sillenite-type Bi12O20Ti, mobile electrons by HSE06 + spin-orbit coupling => highest power factor over relaxation time (300 K) 6.5 ×10¹⁰ W/(m K² s), highest power factor over relaxation time (600 K) 16 ×10¹⁰ W/(m K² s), highest power factor over relaxation time (900 K) 22 ×10¹⁰ W/(m K² s)
CdO6PbSb2 [R3] by r2SCAN meta-GGA (remark: without LO-TO splitting) => highest zone-center phonon frequency 676 cm⁻¹
Cl6MgNaTm [P-31c] by r2SCAN+rVV10 shifted to the HSE06 gap => refractive index at long wavelengths 1.70, electronic permittivity 2.89, refractive index at 589 nm 1.72, birefringence at long wavelengths 0.020, birefringence at 589 nm 0.021, Abbe number 46
Nb5O9Sr2(001) surface [P4/mmm] by r2SCAN meta-GGA => surface energy 1.16 J/m²
BaSnF6(11-20)/CaCd2P2(0001) by r2SCAN+rVV10 with HSE06 band edges => valence offset (film less substrate) -6.87 eV, conduction offset (film less substrate) -0.739 eV
C5H4Cl2Cu3N3 [P21/m] by r2SCAN + spin-orbit coupling (remark: The undoped crystal's own electrons and holes change the coefficient by 10 μV/K or more up to 10¹⁸ per cm³ at 600 K and up to 10²⁰ at 900 K, and the second set's often at heavier doping and lower temperature too. Those values, of which some even have their sign reversed, hang on the gap, and on giving electrons and holes the same relaxation time. r2SCAN usually makes a gap too narrow. HSE06 gives these bands a gap of 2.11 eV; The holes are so heavy that they may hop rather than move in bands, which the calculation assumes) => undoped conductivity over relaxation time (best conducting, 600 K) 0.0030 ×10¹⁸ per Ω m s, undoped conductivity over relaxation time (best conducting, 900 K) 0.074 ×10¹⁸ per Ω m s, undoped conductivity over relaxation time (second, 600 K) 0.0016 ×10¹⁸ per Ω m s, undoped conductivity over relaxation time (second, 900 K) 0.035 ×10¹⁸ per Ω m s
Mg3CaO4 [Pmmm] by DFT (PBEsol) => formation energy -2.80 eV per atom
Mo(110) deposited on cubic CdSe(110), lattice match 3 by r2SCAN+rVV10 with HSE06 band edges (remark: this method failed a lab check: a barrier's change between two metals on one substrate) => electron barrier -0.365 eV, hole barrier 1.76 eV